Computed values

1. SrGaAs (Pnma): r2SCAN+rVV10 rms vibrational amplitude of As in the a direction at 298 K 0.091 angstrom, rms displacement of As along the b axis at 298 K 0.103 angstrom, rms displacement of As along c at 298 K 0.094 angstrom